Computed values

Within r²SCAN, CaSc2B6 (space group P6/mmm) is found to have a volume of the unit cell (9 atoms) of 96.48 Å³.

Within r²SCAN, C15 CaPt2 is found to have a volume of the unit cell (Z = 8) of 448.1 Å³.

Within MEAM (force field), bct C (space group I4/mmm) is found to have a volume of the unit cell of 48.00 Å³ and a number of atoms in the cell of 8.

Within MACE-MPA-0 (machine-learned potential), Li2CO3 (space group C2/m) is found to have a volume of the unit cell (Z = 4) of 228.5 Å³.

TiRhAu (space group C2/c) was studied in PET-OMat-S (machine-learned potential), where its volume of the unit cell equals 190.0 Å³, its number of formula units Z equals 4 and its volume per atom equals 15.84 Å³.

Within HSE06, PbSrBiSbO6 (space group F-43m) is found to have a volume of the unit cell (40 atoms) of 608.1 Å³.

Within PBEsol, HfW2TiO8 (space group Cmmm) is found to have a volume of the unit cell of 270.4 Å³ and a number of formula units Z of 2.

Within r2SCAN+SOC, L12 TaRh3 (space group Pm-3m) is found to have a volume of the unit cell of 57.94 Å³, a number of formula units Z of 1 and a volume per atom of 14.49 Å³.

MgPt2Al (space group P4/mmm) was studied in r²SCAN, where its volume of the unit cell equals 59.88 Å³ and its number of atoms in the cell equals 4.

Y3PdAg2 (space group C2/m) was studied in PBEsol, where its volume of the unit cell (12 atoms) equals 266.5 Å³.

Within PBE, GaBAs2 (space group R3m) is found to have a volume of the unit cell (hexagonal axes) of 224.0 Å³ and a number of formula units Z of 3.

RbO3 (space group P21) was studied in r²SCAN, where its volume of the unit cell (8 atoms) equals 141.0 Å³ and its volume per atom equals 17.63 Å³.

Within r2SCAN+U+rVV10, Cu(NO3)2 (space group Cmc2_1) is found to have a volume of the unit cell (Z = 8) of 929.5 Å³ and a volume per atom of 12.91 Å³.

Within HSE06, Cs2CdGe3S8 (space group P2_12_12_1) is found to have a volume of the unit cell of 1764 Å³, a number of atoms in the cell of 56 and a volume per atom of 31.50 Å³.

Within PBEsol, La4Cu4O4SSe3 (space group P4mm) is found to have a volume of the unit cell of 274.2 Å³, a number of atoms in the cell of 16 and a volume per atom of 17.14 Å³.

Within r²SCAN, Sr8MgZn2 (space group C2/m) is found to have a volume of the unit cell (Z = 2) of 953.7 Å³ and a volume per atom of 43.35 Å³.

Within r²SCAN, ZrRuAl (space group Cmcm) is found to have a volume of the unit cell (Z = 4) of 205.7 Å³.

CuReO4 (space group I4_1cd) was studied in r²SCAN, where its volume of the unit cell equals 1429 Å³ and its number of formula units Z equals 16.

Within PBEsol, KGdTe2 (space group R-3m) is found to have a volume of the unit cell (hexagonal axes) of 418.4 Å³ and a number of formula units Z of 3.

La6SbAs3S2 (space group C2/m) was studied in r2SCAN+rVV10, where its volume of the unit cell (Z = 2) equals 695.3 Å³.

Th2Cu (space group I4/mcm) was studied in r2SCAN+rVV10, where its volume of the unit cell (12 atoms) equals 300.4 Å³.

AlWO5 (space group P-1) was studied in HSE06+D3, where its volume of the unit cell (14 atoms) equals 153.7 Å³.

Within PBE+D3(BJ), AuGaS2 (space group P4/nmm) is found to have a volume of the unit cell of 140.4 Å³ and a number of atoms in the cell of 8.

NaH2AsO4 (space group Cc) was studied in r2SCAN+rVV10, where its volume of the unit cell equals 333.8 Å³ and its number of formula units Z equals 4.

ZrVSi2 (space group Pmmm) was studied in PBE, where its volume of the unit cell (4 atoms) equals 62.29 Å³.

VNbO4 (space group P-42_1m) was studied in r²SCAN, where its volume of the unit cell equals 132.2 Å³ and its number of atoms in the cell equals 12.

Within BEEF-vdW, NiPt5 (space group P4/mmm) (remark: doubtful) is found to have a volume of the unit cell (6 atoms) of 91.08 Å³ and a volume per atom of 15.18 Å³.

BaCu2S2 (space group P-3m1) was studied in PBEsol, where its volume of the unit cell (Z = 1) equals 95.99 Å³.

NbFeNiAs (space group Cmcm) was studied in r2SCAN+rVV10, where its volume of the unit cell (32 atoms) equals 447.0 Å³.

Within r2SCAN+rVV10, GeSiAs (space group C2/m) is found to have a volume of the unit cell (Z = 8) of 569.3 Å³.

Within LDA, C15 SrRh2 is found to have a volume of the unit cell (24 atoms) of 433.0 Å³ and a volume per atom of 18.04 Å³.

Zn3SeTe2 (space group P3m1) was studied in PBE+D3, where its volume of the unit cell (6 atoms) equals 160.7 Å³.